{"formula": "AcNiGe2Si", "sg": "I4mm, #107", "xc": "DFT (r2SCAN)", "unit cell volume (10 atoms) [Å³]": 191.0}
{"formula": "Li2In2SiTe6", "sg": "Cc", "xc": "r2SCANh", "unit cell volume [Å³]": 1448, "number of formula units Z": 4}